ZrYAs2 [R-3m] by r²SCAN => principal EFG component V_zz at the Y site 0.68 ×10²¹ V/m², asymmetry parameter of the electric field gradient at Y 0.00, principal EFG component V_zz at the Zr site -1.57 ×10²¹ V/m², asymmetry parameter of the electric field gradient at Zr 0.00, magnitude of the Zr quadrupole coupling constant 6.67 MHz, frequency of the uppermost Zr NQR line 2.00 MHz
RhLaAs2 [R-3m] by r²SCAN => principal EFG component V_zz at the La site 5.08 ×10²¹ V/m², asymmetry parameter of the electric field gradient at La 0.00, magnitude of the La quadrupole coupling constant 25.3 MHz, frequency of the uppermost La NQR line 5.42 MHz, principal EFG component V_zz at the Rh site -1.35 ×10²¹ V/m², asymmetry parameter of the electric field gradient at Rh 0.00
Pd3FeO6 [Cmmm] by r2SCAN+U => principal EFG component V_zz at the Fe site 15.2 ×10²¹ V/m², asymmetry parameter of the electric field gradient at Fe 0.51
RaGaBO3F2 [P63/m] by r²SCAN => principal EFG component V_zz at the B site 2.54 ×10²¹ V/m², asymmetry parameter of the electric field gradient at B 0.00, magnitude of the B quadrupole coupling constant 2.50 MHz, frequency of the uppermost B NQR line 1.25 MHz, principal EFG component V_zz at the O site 7.47 ×10²¹ V/m², asymmetry parameter of the electric field gradient at O 0.00
AlTi8Sb2 [C2/m] by r²SCAN => principal EFG component V_zz at the Al site -0.65 ×10²¹ V/m², asymmetry parameter of the electric field gradient at Al 0.15, magnitude of the Al quadrupole coupling constant 2.29 MHz, frequency of the uppermost Al NQR line 0.684 MHz, principal EFG component V_zz at the Sb site 6.01 ×10²¹ V/m², asymmetry parameter of the electric field gradient at Sb 0.20
Bi5InMg6 [P-1] by r2SCAN+rVV10 => principal EFG component V_zz at the In site -28.6 ×10²¹ V/m², asymmetry parameter of the electric field gradient at In 0.84, magnitude of the In quadrupole coupling constant 534 MHz, frequency of the uppermost In NQR line 83.8 MHz
Zn2Ag [Cmcm] by r²SCAN => principal EFG component V_zz at the Ag site -2.15 ×10²¹ V/m², asymmetry parameter of the electric field gradient at Ag 0.34, principal EFG component V_zz at the Zn site 1.17 ×10²¹ V/m², asymmetry parameter of the electric field gradient at Zn 0.05, magnitude of the Zn quadrupole coupling constant 3.46 MHz, frequency of the uppermost Zn NQR line 1.04 MHz
FeCo2ZnC [C2/m] by r²SCAN => principal EFG component V_zz at the Fe site -10.2 ×10²¹ V/m², asymmetry parameter of the electric field gradient at Fe 0.10, principal EFG component V_zz at the Co site -3.57 ×10²¹ V/m², asymmetry parameter of the electric field gradient at Co 0.50, magnitude of the Co quadrupole coupling constant 36.2 MHz, frequency of the uppermost Co NQR line 7.56 MHz
Fr2HgPdCl6 [I4/mmm] by r2SCAN+rVV10 => principal EFG component V_zz at the Fr site -1.59 ×10²¹ V/m², asymmetry parameter of the electric field gradient at Fr 0.00
CaRhPdAl5 [Imm2] by r²SCAN => principal EFG component V_zz at the Pd site -2.49 ×10²¹ V/m², asymmetry parameter of the electric field gradient at Pd 0.61, magnitude of the Pd quadrupole coupling constant 39.7 MHz, frequency of the uppermost Pd NQR line 11.2 MHz
YAg2SnS4 [P2/m] by r²SCAN => principal EFG component V_zz at the Y site 2.42 ×10²¹ V/m², asymmetry parameter of the electric field gradient at Y 0.25, principal EFG component V_zz at the Sn site 1.75 ×10²¹ V/m², asymmetry parameter of the electric field gradient at Sn 0.73
Ba2Pd12Bi7 [P-3] by r²SCAN => principal EFG component V_zz at the Ba site 2.00 ×10²¹ V/m², asymmetry parameter of the electric field gradient at Ba 0.00, magnitude of the Ba quadrupole coupling constant 11.4 MHz, frequency of the uppermost Ba NQR line 5.69 MHz
FeNiMg14O16 [P4/mmm] by r2SCAN+U => principal EFG component V_zz at the Ni site 0.187 ×10²¹ V/m², asymmetry parameter of the electric field gradient at Ni 0.00, magnitude of the Ni quadrupole coupling constant 0.734 MHz, frequency of the uppermost Ni NQR line 0.367 MHz, principal EFG component V_zz at the Fe site 18.8 ×10²¹ V/m², asymmetry parameter of the electric field gradient at Fe 0.00
Zn2YCeAs2O2 [P4mm] by r²SCAN => principal EFG component V_zz at the Y site 9.41 ×10²¹ V/m², principal EFG component V_zz at the Zn site -0.86 ×10²¹ V/m², magnitude of the Zn quadrupole coupling constant 2.53 MHz, frequency of the uppermost Zn NQR line 0.724 MHz
AuBiSeS [R3m] by r2SCAN+rVV10 => principal EFG component V_zz at the S site 3.99 ×10²¹ V/m², asymmetry parameter of the electric field gradient at S 0.00, magnitude of the S quadrupole coupling constant 6.70 MHz, frequency of the uppermost S NQR line 3.35 MHz
AlIrRhY2 [Imm2] by r²SCAN => principal EFG component V_zz at the Y site -5.97 ×10²¹ V/m², asymmetry parameter of the electric field gradient at Y 0.36, principal EFG component V_zz at the Rh site -16.8 ×10²¹ V/m², asymmetry parameter of the electric field gradient at Rh 0.62, principal EFG component V_zz at the Al site 4.56 ×10²¹ V/m², asymmetry parameter of the electric field gradient at Al 0.54